AlZrHf in P63/mmc, No. 194 | DFT-HSE06 | unit cell volume (Z = 2): 121.3 Å³
Ni5Al3 in Pbam | DFT-PBEsol | unit cell volume: 180.9 Å³ | number of atoms in the cell: 16
CuYOTe in P4/nmm, No. 129 | DFT-HSE06 | unit cell volume (Z = 2): 149.4 Å³
PtCu3Mo4 in Cmm2, No. 35 | PET-OMat-S (machine-learned potential) | unit cell volume (Z = 2): 228.3 Å³